Q: What does DFT (r2SCAN) give for SrGa2As2 (space group P2/m)?
A: The barycentre of the filled part of the As 4p band referenced to the valence band edge Ev is -3.01 eV.

Task: estimate the r2SCAN+rVV10 result for Bi4VTe7 (space group P-3m1).
Answer: barycentre of the filled part of the Te 5s band referenced to the valence band edge Ev -11.21 eV, tellurium 5p occupation number per atom 4.4 and barycentre of the filled part of the Te 5p band referenced to the valence band edge Ev -2.77 eV

Task: estimate the DFT (r2SCAN) result for La2MgMnSe5 (space group #36).
Answer: barycentre of the filled part of the Se 4p band referenced to the valence band edge Ev -2.35 eV

Q: What does r2SCAN+U give for HgUBr6 (space group #2)?
A: The barycentre of the filled part of the Br 4p band referenced to the valence band edge Ev is -1.70 eV.

Task: estimate the DFT (r2SCAN) result for AcHSe (space group #194).
Answer: barycentre of the filled part of the Se 4p band referenced to the valence band edge Ev -1.10 eV

Q: What does r2SCAN+rVV10 give for CsSnSe3 (space group #2)?
A: The barycentre of the filled part of the Se 4p band referenced to the valence band edge Ev is -1.86 eV.

Q: What does r2SCAN+rVV10 give for La2TeS2 (space group P-3m1)?
A: The barycentre of the filled part of the Te 5p band referenced to the valence band edge Ev is -1.32 eV, the sulfur 3p occupation number per atom is 4.7 and the barycentre of the filled part of the S 3p band referenced to the valence band edge Ev is -2.11 eV.

Task: estimate the r2SCAN+rVV10 result for cubic potassium hexachlorotellurate(IV) (space group #225).
Answer: barycentre of the filled part of the Cl 3p band referenced to the valence band edge Ev -2.33 eV

Q: What does DFT (r2SCAN) give for Rb2HgB9Se9 (space group #2)?
A: The barycentre of the filled part of the Se 4p band referenced to the valence band edge Ev is -2.32 eV.

Task: estimate the DFT (r2SCAN) result for LaSeS (space group #14).
Answer: barycentre of the filled part of the S 3p band referenced to the valence band edge Ev -2.99 eV

Task: estimate the r2SCAN+rVV10 result for KGaGeS4 (space group #4).
Answer: barycentre of the filled part of the Ge 4s band referenced to the valence band edge Ev -9.66 eV, germanium 4p occupation number per atom 2.2, sulfur 3p occupation number per atom 4.7 and barycentre of the filled part of the S 3p band referenced to the valence band edge Ev -1.91 eV

Q: What does r2SCAN+rVV10 give for Pb6Se5S (space group #12)?
A: The barycentre of the filled part of the S 3p band referenced to the valence band edge Ev is -2.70 eV.

Q: What does r2SCAN+rVV10 give for Rb3InBr6 (space group #14)?
A: The barycentre of the filled part of the Br 4p band referenced to the valence band edge Ev is -0.83 eV.

Q: What does r2SCAN+rVV10 give for BaCuNpSe3 (space group #11)?
A: The barycentre of the filled part of the Np 5f band referenced to the valence band edge Ev is -0.68 eV, the selenium 4p occupation number per atom is 4.9 and the barycentre of the filled part of the Se 4p band referenced to the valence band edge Ev is -3.44 eV.

Q: What does r2SCAN+rVV10 give for K2BeSnS4 (space group #82)?
A: The barycentre of the filled part of the S 3p band referenced to the valence band edge Ev is -1.76 eV.

Task: estimate the DFT (r2SCAN) result for CaYCuSe2S (space group #63).
Answer: barycentre of the filled part of the S 3p band referenced to the valence band edge Ev -3.54 eV